When α-Co (space group P63/mmc, #194) is calculated with r²SCAN, the crystal density is 9.21 g/cm³, the cohesive energy (E_coh) is 4.70 eV/atom and the density of states at the Fermi energy is 0.786 per eV per atom. Experiment gives it a density of 8.9 g/cm³ (α, hexagonal) and a cohesive energy of 428.4 kJ/mol.